Within r²SCAN+rVV10, LaCeH2I4 (P-6m2) is found to have a saturation magnetisation μ_0M_s of 0.049 T.
Within DFT-r2SCAN, La3MgIn2 intermetallic (P-3m1, trigonal) is found to have a reflectivity at 450 nm of 59 %, a reflectivity at 550 nm of 59 %, a reflectivity at 633 nm of 57 % and a reflectivity at 650 nm of 56 %.
Within DFT-r2SCAN, NaSnBrF2 (P21/m) is found to have a V_zz(Na) of -0.48 ×10²¹ V/m², a η of the EFG at Na of 0.11, an unsigned quadrupole coupling constant (QCC) of Na of 1.20 MHz, a highest-frequency Na NQR line of 0.604 MHz, a V_zz(Sn) of -17.3 ×10²¹ V/m² and a η of the EFG at Sn of 0.18.
the hafnium titanium silicide HfTiSi (P4/nmm, tetragonal) was studied in MACE-MPA-0 (machine-learned potential), where its lowest zone-centre optic mode frequency (negative when imaginary) equals 97.78 cm-1.